DFT results

| formula | symmetry | functional | result |
|---|---|---|---|
| rubidium calcium chloride Rb$_{4}$Ca$_{3}$Cl$_{10}$ | I4/mmm | r²SCAN+rVV10 | volume of the unit cell (34 atoms) 1059 Å³ |
| CrMo$_{3}$Fe$_{16}$Rh$_{4}$ intermetallic | P-43m | MACE-MPA-0 (machine-learned potential) | volume of the conventional unit cell 292.9 Å³; number of formula units Z 1 |
| ordered Zr$_{0.5}$Hf$_{0.5}$O$_{2}$ | I-4m2 | DFT-PBEsol | unit cell volume 168.7 Å³; number of atoms in the cell 12 |
| lead sulfide PbS$_{2}$ | P4/nmm | DFT-PBEsol | volume of the unit cell (Z = 2) 129.4 Å³; volume per atom 21.56 Å³ |
| manganese silver oxide MnAg$_{7}$O$_{2}$ | C2/m | DFT-r2SCAN | cell volume V (Z = 4) 611.2 Å³; volume per atom 15.28 Å³ |
| indium gallium nitride In$_{2}$GaN$_{3}$ | Cm | r²SCAN+D3(BJ)-ATM | volume of the unit cell 335.4 Å³; number of atoms in the cell 24; volume per atom 13.97 Å³ |
| NaI | Fm-3m | DFT-r2SCAN | unit cell volume 271.5 Å³; number of atoms in the cell 8 |
| lanthanum nickel antimonide LaNiSb | P6$_{3}$/mmc | MACE-MPA-0 (machine-learned potential) | cell volume V 143.7 Å³; number of formula units Z 2 |